Simulation summary

Crystal, Symmetry, Functional, Result
FeGeSbO6, No. 102, HSE06, clamped-ion dielectric permittivity ε(∞) 4.40; index of refraction 2.10; birefringence Δn 0.123; reflectance in the transparent region below the gap 0.126; electronic contribution to the polarizability 11.9 Å³ per formula unit
NbK2O3F, No. 107, r²SCAN, ab-plane effective electron mass 0.31 m_e
MoNbTa, No. 107, r²SCAN, elastic modulus c11 358 GPa; elastic modulus c12 138 GPa; elastic modulus c13 149 GPa; elastic modulus c33 326 GPa; elastic modulus c44 34.8 GPa; elastic modulus c66 38.2 GPa
MgCu2-type Fe2Sc, -, r²SCAN, calculated band gap 0.00 eV